## HfPb₂S₄ (space group Cmce)
r²SCAN+rVV10 results
net magnetic moment: 0.00 μB/atom

## CsBe₂BO₃F₂ (space group R32)
r²SCAN+rVV10 results
net magnetic moment: 0.00 μB/atom

## RbMg2Bi2 (space group I4/mmm)
r²SCAN+rVV10 results
net magnetic moment: 0.00 μB/atom

## CdTl₂Se₂ (space group P4̄m2)
r²SCAN+rVV10 results
net magnetic moment: 0.00 μB/atom

## Sc₂ZnSeS₃ (space group R3̄m)
r²SCAN+D3 results
net magnetic moment: 0.00 μB/atom

## Co₂Mg₃H₁₂ (space group P4̄m2)
r2SCAN meta-GGA results
net magnetic moment: 0.00 μB/atom

## ReMo₂NbTe₈ (space group Pmm2)
rev-vdW-DF2 results
net magnetic moment: 0.00 μB/atom

## Sn₃Zn₃La₂Sr (space group P6̄m2)
r2SCAN meta-GGA results
net magnetic moment: 0.00 μB/atom

## TlSbO₃ (space group P3̄1c)
optB86b-vdW results
net magnetic moment: 0.00 μB/atom

## Zr₂AgS₃Cl₃ (space group P31m)
r²SCAN+rVV10 results
net magnetic moment: 0.00 μB/atom

## Lu5Fe2O12 (space group C2)
r²SCAN+U results
net magnetic moment: 0.37 μB/atom

## BaSn3 (space group R-3m)
r2SCAN meta-GGA results
net magnetic moment: 0.00 μB/atom

## fluorite-type BaF₂
r2SCAN meta-GGA results
net magnetic moment: 0.00 μB/atom

## InFe₂V (space group Fm3̄m), in the VFe₂Al lattice
DFT (PBEsol) results
net magnetic moment: 0.00 μB/atom

## V3B3C (space group Cmcm)
r2SCAN meta-GGA results
net magnetic moment: 0.00 μB/atom

## Cs3NiF5 (space group P4/mmm)
r²SCAN+U results
net magnetic moment: 0.00 μB/atom

## LiCoF4 (space group P21/c), (010) surface, 9.6 Å film
HSE06 hybrid DFT results
remark: not the ground state
net magnetic moment: 0.67 μB/atom

## In₅CoGd (space group P4/mmm)
r2SCAN meta-GGA results
net magnetic moment: 0.00 μB/atom

## Ca₂SrBr₆ (space group R3̄)
r²SCAN+rVV10 results
net magnetic moment: 0.00 μB/atom

## β-PbO (space group Pbcm)
r²SCAN+rVV10 results
net magnetic moment: 0.00 μB/atom

## SrCu2Si2P2 (space group Immm)
r2SCAN meta-GGA results
net magnetic moment: 0.00 μB/atom

## BiPbIrHf₆ (space group P6̄)
r2SCAN meta-GGA results
net magnetic moment: 0.00 μB/atom

## ZnBe3Te4 (space group I-42m)
r2SCAN meta-GGA results
net magnetic moment: 0.00 μB/atom

## ordered BaHf₀.₅Ti₀.₅N₂ (space group P4mm)
HSE06 hybrid DFT results
net magnetic moment: 0.00 μB/atom

## CrSe (space group Cccm)
r²SCAN+rVV10 results
net magnetic moment: 2.00 μB/atom

## Ra2Pt (space group Fd-3m)
r2SCAN meta-GGA results
net magnetic moment: 0.00 μB/atom

## Ca₂LiNS (space group P4/mmm)
r2SCAN meta-GGA results
net magnetic moment: 0.00 μB/atom

## BiAgRb₂ (space group P6₃/mmc)
r²SCAN+rVV10 results
net magnetic moment: 0.00 μB/atom

## PdNi (space group P4/mmm), (3+3) SL
DFT (PBEsol) results
net magnetic moment: 0.44 μB/atom

## CrMnF₇ (space group Imma)
r²SCAN+U results
net magnetic moment: 0.00 μB/atom

## TbIn(PO4)2 (space group I-4m2)
r2SCAN meta-GGA results
remark: 4f moments left out
net magnetic moment: 0.00 μB/atom

## monoclinic GeAs
r²SCAN+D4 results
net magnetic moment: 0.00 μB/atom